Simulation summary

crystal; space group; case; functional; remark; result
Rh2Ga2Sn; P-3m1; -; DFT (r2SCAN); -; average DOS within approximately ±0.2 eV of the Fermi level 0.469 states/eV per atom
La₄Fe₂Sn₅; No. 2; -; DFT (r2SCAN); -; calculated density 6.96 g/cc
SrCa₂PN; No. 123; electron carriers; r2SCAN + spin-orbit coupling; The undoped crystal's own electrons and holes change the coefficient by 10 μV/K or more up to 10¹⁸ per cm³ at 900 K, and the second set's often at heavier doping and lower temperature too. Those values hang on the gap, and on giving electrons and holes the same relaxation time. r2SCAN usually makes a gap too narrow. HSE06 gives these bands a gap of 1.17 eV; "maximum power factor divided by relaxation time at 300 K 3.4 ×10¹⁰ W/(m K² s); maximum power factor divided by relaxation time at 600 K 12 ×10¹⁰ W/(m K² s); maximum power factor divided by relaxation time at 900 K 24 ×10¹⁰ W/(m K² s)"
BaMg2V2O8; R-3; at 600 K; DFT (r2SCAN); -; "intragranular κ_lat along the a axis (grain size 100 nm) 2.2 W/mK; b-axis lattice thermal conductivity of a single 100 nm grain 2.2 W/mK; phonon thermal conductivity in the c direction inside one 100 nm grain 1.1 W/mK"
(110)-oriented LaPt surface; No. 225; slab thickness = 12.6 Å; DFT-PBEsol; -; E_vac − EF 3.3 eV
lithium indium diphosphate; No. 4; -; DFT (r2SCAN); signs depend on the cell's orientation; "piezoelectric constant e34 0.09 C/m²; piezoelectric constant e36 -0.07 C/m²"
Pt2TiIn; Pmmn; -; DFT (r2SCAN); -; "Pt 5d partial density of states at the Fermi level per eV per Pt atom 0.32; Ti 3d partial density of states at the Fermi level per eV per Ti atom 1.45; In 5s partial density of states at the Fermi level per eV per In atom 0.035; In 5p partial density of states at the Fermi level per eV per In atom 0.33"
Hf2MnRu; P4/mmm; -; DFT (r2SCAN); -; "⟨q_Bader⟩(Hf) 1.27 e; ⟨q_Bader⟩(Mn) -0.87 e; ⟨q_Bader⟩(Ru) -1.67 e"
C15 NbCo₂; No. 227; -; DFT (r2SCAN); -; "Nb 4d partial density of states at the Fermi level per eV per Nb atom 0.70; Co 3d partial density of states at the Fermi level per eV per Co atom 0.60"
Ta₅Si₃N; No. 193; vanadium on the tantalum site (17-fold site), doped with 5% vanadium; hybrid DFT (HSE06); -; average DOS within approximately ±0.4 eV of the Fermi level 0.286 states/eV per atom
Pb₂CeS₄; No. 55; -; r2SCAN+rVV10; -; "⟨q_Bader⟩(Pb) 1.11 e; ⟨q_Bader⟩(Ce) 1.97 e; ⟨q_Bader⟩(S) -1.05 e"
PdNiIn₃; No. 156; -; DFT (r2SCAN); -; out-of-plane (c-axis) ρλ product 20.32 10⁻¹⁶ Ω m²
BaNb₂O₃(PO₄)₂; No. 167; -; DFT (r2SCAN); without LO-TO splitting; top zone-centre optical mode 1191 cm⁻¹
Sc₄As₃S; No. 65; -; DFT (r2SCAN); -; "G 65.7 GPa; Young's modulus 160 GPa; Poisson's ratio (μ) 0.22; calculated density 4.57 g/cc; modulus of hydrostatic compression 94.6 GPa; elastic anisotropy (universal index) 0.32"
C22H14Cl2F4N6O2Zn; C2; -; r2SCAN+rVV10; -; effective mass of electrons 6.90 mₑ
sodium orthogermanate; No. 2; absolute temperature 600 K; DFT (r2SCAN); -; "intragranular κ_lat along the a axis (grain size 100 nm) 1.8 W/mK; b-axis lattice thermal conductivity of a single 100 nm grain 1.8 W/mK; phonon thermal conductivity in the c direction inside one 100 nm grain 1.8 W/mK"
titanium(IV) nitride; No. 166; -; LAK; -; atomic volume 10 Å³ per atom
NH4Ti(C2O4)2·2H2O; P6422; -; r2SCAN+U+rVV10 shifted to the HSE06 gap; -; "energy at which direct absorption first reaches 1 per micrometre 2.87 eV; calculated absorption onset energy minus bandgap 0.04 eV; energy at which direct absorption first reaches 10 per micrometre 2.88 eV; absorption coefficient at 589 nm from direct transitions 0.00 per μm; ideal solar cell efficiency η (thickness L = 0.5 μm, direct absorption) 5.7 %"
Cr₃FeRh₄; No. 139; -; DFT (r2SCAN); -; "mean Bader atomic volume of chromium 10.3 Å3; mean Bader atomic volume of iron 10.7 Å3; mean Bader atomic volume of rhodium 16.4 Å3"
TiFeRuSi; No. 216; -; DFT (r2SCAN); signs depend on the cell's orientation; second-order non-linear optical coefficient d14 57.3 pm/V
ordered YTa₀.₅Nb₀.₅Sn; No. 115; -; DFT (r2SCAN); -; atomic volume 24 Å³ per atom
Mg₂HgS₃; No. 43; fluorine on the sulfur site, 16b site (0.01, 0.08, 0.88); r2SCAN with HSE06 band edges; -; "trap level Et − Ev (+/−) 1.96 eV; trap depth Ec − Et (+/−) 0.79 eV"
ordered Hg₀.₅Cd₀.₅BeTe₂; No. 82; hydrogen in an interstitial position; r2SCAN, against HSE06's band edges; -; "depth of the donor charge transition level from the CBM 0.96 eV; energy of the defect's acceptor level (E_VBM = 0) 1.03 eV; distance of the deepest charge transition level from the closer band edge 0.96 eV; defect formation energy of interstitial hydrogen in the +1 charge state for EF at the top of the valence band 1.01 eV"
LaPdAs2; R-3m; -; DFT-PBEsol; without LO-TO splitting; top zone-centre optical mode 173 cm⁻¹